(001) La2NiBi surface (space group No. 62), terminated by La over Bi by r2SCAN+rVV10 => displacement of surface lanthanum atoms away from the middle of the slab -0.09 Å